Calculated properties

Within r²SCAN, Hf3 O1 Zr1 in Cm, no. 8 is found to have a net magnetic moment of 0.00 μB/formula unit.
Within r²SCAN+U, Cu2 Mo1 O4 in I-4, no. 82 is found to have a net magnetic moment of 0.00 μB/formula unit.
PtNi2 in Immm was studied in GGA-PBE, where its net magnetic moment equals 1.7 μB/formula unit.
Within HSE, Ho2 K1 Rb1 S4 in C2/m, no. 12 (remark: another spin order may be lower) is found to have a net magnetic moment of 8.0 μB/formula unit.
Within r²SCAN, Al1 In1 P2 in Pna21, no. 33 is found to have a net magnetic moment of 0.00 μB/formula unit.
Cu3 La3 Pd1 in Cmcm, no. 63 was studied in r²SCAN, where its net magnetic moment equals 0.00 μB/formula unit.
H4 N2 Zn1 in I-43m, no. 217 was studied in r²SCAN, where its net magnetic moment equals 0.00 μB/formula unit.
Ge1 Si1 Zr4 in P4/nmm, no. 129 was studied in r²SCAN, where its net magnetic moment equals 0.00 μB/formula unit.
Within r²SCAN+U, Co1 Li1 Ni1 O3 in C2/m, no. 12 is found to have a net magnetic moment of 0.00 μB/formula unit.
AlOF in Pmmn was studied in r²SCAN, where its net magnetic moment equals 0.00 μB/formula unit.
Co3 Mn1 in P-6m2, no. 187 was studied in GGA-PBEsol (remark: doubtful), where its net magnetic moment equals 2.46 μB/formula unit.
Within DFT-LDA, I1 Li1 Ni2 O6 in R3, no. 146 is found to have a net magnetic moment of 0.00 μB/formula unit.
Within r²SCAN, SrMnGa2Ge in P4/mmm is found to have a net magnetic moment of 0.00 μB/formula unit.
Within r²SCAN, Cl1 Cs2 F5 Pd1 in I4mm, no. 107 is found to have a net magnetic moment of 0.00 μB/formula unit.
Within r²SCAN+rVV10, zinc-blende GaSb in F-43m is found to have a net magnetic moment of 0.00 μB/formula unit.
H4 I1 O1 P1 in Cm, no. 8 was studied in r²SCAN+D4, where its net magnetic moment equals 0.00 μB/formula unit.
Within WC, Co1 Hf1 Ni1 Si2 in I-4m2, no. 119 is found to have a net magnetic moment of 0.28 μB/formula unit.
Within r²SCAN, O12 Sc1 Y7 in C2/c, no. 15 is found to have a net magnetic moment of 0.00 μB/formula unit.
Ag1 Cu1 O4 Y2 in Amm2, no. 38 was studied in r²SCAN, where its net magnetic moment equals 0.00 μB/formula unit.
Ca2 Ge4 Mg4 Nd1 in C2/m, no. 12 was studied in r²SCAN (remark: 4f moments left out), where its net magnetic moment equals 0.00 μB/formula unit.
Ir5Co4 in I4/mmm was studied in HSE (remark: not the ground state; doubtful: the cells may be in different spin or electronic states, so their differences needn't come from the stated change), where its net magnetic moment equals 11.39 μB/formula unit.
Within r²SCAN, Ir1 Sn1 in P213, no. 198 is found to have a net magnetic moment of 0.00 μB/formula unit.
Within r²SCAN+rVV10, Cs1 Sc1 Se5 U1 in Cmcm, no. 63 is found to have a net magnetic moment of 0.00 μB/formula unit.
Within GGA-PBE, YCuOTe in P4/nmm is found to have a net magnetic moment of 0.00 μB/formula unit.
Within r²SCAN, Mn1 O2 Sr1 in P63mc, no. 186 is found to have a net magnetic moment of 0.00 μB/formula unit.
Within r²SCAN, KCrHfS4 in P2/m is found to have a net magnetic moment of 0.00 μB/formula unit.
MnAl2Ga in P63/mmc was studied in r²SCAN (remark: another spin order may be lower), where its net magnetic moment equals 1.83 μB/formula unit.
Within optPBE-vdW, Ni8Cu2Au in C2/m (remark: another spin order may be lower) is found to have a net magnetic moment of 3.86 μB/formula unit.
Within r²SCAN, Nb1 Pd1 Ta10 in Cmmm, no. 65 is found to have a net magnetic moment of 0.00 μB/formula unit.
Within r²SCAN+rVV10, Bi2 Po4 Sr1 in R-3m, no. 166 is found to have a net magnetic moment of 0.00 μB/formula unit.
Within r²SCAN, Li2 O5 Pb2 in P21/m, no. 11 is found to have a net magnetic moment of 0.00 μB/formula unit.
Within mTASK, Cl6 Ho1 Na3 in P21/c, no. 14 (remark: other calculations of this phase find no net moment) is found to have a net magnetic moment of 4.0 μB/formula unit.